First-principles data

TaNbCl8 (C2) was studied in r2SCAN+rVV10, where its crystallographic density Dx equals 3.81 g cm⁻³, its formation energy with respect to competing phases equals 23 meV atom⁻¹ and its cohesive energy (E_coh) equals 4.19 eV per atom.
Within revPBE, NbIr3 (Pm-3m) (on the lattice of HfIr3) is found to have a lowest q = 0 optical phonon frequency ν_opt (minus sign if imaginary) of 121.0 1/cm.
NaPb2SbS4 (C2) was studied in r2SCAN+rVV10, where its net spin moment equals 0.0 Bohr magnetons per atom.
TaCoOs (P63/mmc) was studied in DFT-r2SCAN, where its crystallographic density Dx equals 17.29 g cm⁻³, its cohesive energy (E_coh) equals 7.16 eV per atom and its electronic DOS g(EF) equals 0.44 per eV per atom.
Sr2CaH6 (P-62m) was studied in DFT-r2SCAN, where its crystallographic density Dx equals 3.01 g cm⁻³, its formation energy with respect to competing phases equals 14 meV atom⁻¹ and its cohesive energy (E_coh) equals 2.84 eV per atom.
Within DFT-r2SCAN, GaVO4 (Cmcm) is found to have a calculated bandgap of 3.6 eV.
Within DFT-PBEsol, ZrO2 (P42/nmc) is found to have a lowest q = 0 optical phonon frequency ν_opt (minus sign if imaginary) of 117.5 1/cm, an isotropic average of the lattice thermal conductivity tensor at 300 K of 5.641 W m-1 K-1, a κph(300 K) perpendicular to the c axis of 6.290 W m-1 K-1, a c-axis lattice thermal conductivity at 300 K of 4.343 W m-1 K-1 and a Tr(κL)/3 at 300 K with zero isotopic mass variance of 5.662 W m-1 K-1. Measurements on ZrO2 (P42/nmc) find a thermal conductivity of 3 W/(m K) (tetragonal (Y-TZP), ceramic, yttria-stabilised) and a thermal conductivity of 2.5 W/(m K) (tetragonal, ceramic, 293 K, Y2O3-stabilised (Y-TZP)).
Within HSE06@PBE, HfZrSe4 (P21/m) is found to have a calculated bandgap of 1.6 eV.
Within DFT (LDA), β′-MgAg ((001) in-plane biaxial strain of +1.5%) (remark: doubtful: the k-mesh, or the interpolation on it, may be too coarse) is found to have a lowest q = 0 optical phonon frequency ν_opt (minus sign if imaginary) of 215.0 1/cm.
BaCa(O2)2 (C2/m) was studied in r2SCAN+rVV10, where its net spin moment equals 0.0 Bohr magnetons per atom.
CsEuCl3 (Pnma) was studied in DFT-PBE, where its enthalpy of formation equals -2.3 eV per atom.
Fe3O2Br5 (Imm2) (transition: Néel) was studied in r2SCAN+U+rVV10 fit to orders, where its Curie–Weiss temperature ΘCW from exchange parameters fitted to magnetic orderings equals -1084 K.
Within DFT-r2SCAN, KMgFeTe3 (Cmcm) is found to have a net spin moment of 0.0 Bohr magnetons per atom.
Within r2SCAN+U, BaMnO2 (P21/c) is found to have a crystallographic density Dx of 5.46 g cm⁻³.
Within DFT-PBE, hexagonal antiperovskite Ba3BiN is found to have a crystallographic density Dx of 6.05 g cm⁻³, a formation energy with respect to competing phases of -121 meV atom⁻¹ and a cohesive energy (E_coh) of 3.53 eV per atom.
3R-ZnIn2S4 was studied in r2SCAN+rVV10, where its calculated EP at the smallest direct gap equals 0.83 eV and its calculated absorption onset offset E_onset − Eg equals 0.66 eV.